DFT results

crystal & symmetry & system & theory & remark & result \\
\hline
orthorhombic La₃CeCu₂O₈ & Amm2 & at 2 GPa & BEEF-vdW & doubtful: the average over energy may be far from the value at the Fermi level itself, and can even change the other way & average DOS within approximately ±0.4 eV of the Fermi level 0.765 states/eV per atom \\
AgAu3O4 & P-1 & P-1 order with 43% unlike pairs & PBEsol & - & average DOS within approximately ±0.4 eV of the Fermi level 0.372 states/eV per atom; energy per atom referenced to the P-1-ordered phase with 46% unlike pairs -0.556 meV atom⁻¹ \\